{"formula": "Fe6GaSi", "sg": "P4/mmm", "xc": "r²SCAN", "magnetic moment [μB per atom]": 1.8}